Computed values

formula & space group & theory & r2SCAN gap with the coupling [eV] \\
\hline
CdC10N2H8Br2 & Cmmm, No. 65 & r2SCAN with spin–orbit coupling & 2.24 \\